Computed values

| Crystal | Space group | measured | Method | Result |
|---|---|---|---|---|
| Bi2ZnB2O7 | Pba2 | - | r²SCAN | refractive index for light polarized along the a axis 2.100; refractive index for light polarized along the b axis 2.031; nc 2.068 |
| SrCaNF | R3m | - | r²SCAN | refractive index for light polarized perpendicular to the c axis 2.151; nc 1.882 |
| ZnCaO₂ | P3₁21 | - | r²SCAN | refractive index for light polarized perpendicular to the c axis 1.903; nc 1.909 |
| C4H6O7Sr | P21 | - | r²SCAN | refractive index for light polarized along the b axis 1.558; n for E ∥ (θ = 68° from z, φ = 180° from x) 1.561; n for E ∥ (θ = 22° from z, φ = 0° from x) 1.593 |
| Ba5Nb2O10 | Cmc21 | - | r²SCAN | refractive index for light polarized along the a axis 1.988; refractive index for light polarized along the b axis 2.007; nc 2.050 |
| NiNa₂O₂ | Cmc2₁ | - | r²SCAN | refractive index for light polarized along the a axis 2.210; refractive index for light polarized along the b axis 1.878; nc 1.884 |
| V₃O₁₀As | P4̄m2 | - | r²SCAN and r²SCAN+rVV10 | refractive index for light polarized perpendicular to the c axis 2.392; nc 1.821 |
| SnPbTe₂ | R3m | - | r²SCAN | refractive index for light polarized perpendicular to the c axis 4.332; nc 4.713 |
| In3SiF7 | Cm | - | r²SCAN | n for E ∥ (θ = 42° from z, φ = 0° from x) 1.870; refractive index for light polarized along the b axis 1.989; n for E ∥ (θ = 48° from z, φ = 180° from x) 2.030 |
| rippite (NbKSi₂O₇) | - | - | r²SCAN | refractive index for light polarized perpendicular to the c axis 1.731; nc 1.739 |
| dravite (NaMg₃Al₆Si₆O₃₁B₃H₄) | - | refractive index = 1.634 (dravite, at 589 nm, in the basal plane), refractive index = 1.628 (dravite, at 589 nm, along c) | r²SCAN | refractive index for light polarized perpendicular to the c axis 1.627; nc 1.606 |
| GePN3 | P21 | - | r²SCAN | n for E ∥ (θ = 88° from z, φ = 0° from x) 2.027; refractive index for light polarized along the b axis 2.060; n for E ∥ (θ = 2° from z, φ = 180° from x) 2.171 |